Simulation summary

## C14H16N2O8Zn [P-1], (120) facet, outermost layer HO, subsurface H
r²SCAN+rVV10 results
specific surface energy: 0.17 J/m²

## Hf4RhRu3 [I4/mmm]
r²SCAN results
shear modulus: 83.5 GPa
modulus of elasticity: 220 GPa
Poisson coefficient: 0.32
volumetric mass density: 13.7 g/cc
B: 203 GPa
A^U: 0.04

## Al2HfZr2 [P4/mbm]
r²SCAN results
B_0: 116 GPa

## CuSnSr [P6_3/mmc], constrained to the SrCuGe lattice
HSE03 results
calculated electronic band gap: 0.00 eV